First-principles data

Crystal & Symmetry & Functional & Result \\
\hline
Fr2LiPuBr6 & Fm-3m & r2SCAN+U & cell volume 1436 Å³; number of formula units Z 4 \\
Sb2Se3 & Pnma & MACE-MPA-0+D3(BJ) (machine-learned potential) & volume of the conventional unit cell (20 atoms) 547.5 Å³; volume per atom 27.37 Å³ \\
TiGeO4 & P-4m2 & r²SCAN & unit-cell volume (6 atoms) 59.19 Å³; volume per atom 9.865 Å³ \\
LiIrGaAl & F-43m & r²SCAN & unit cell volume 217.3 Å³; number of atoms in the cell 16 \\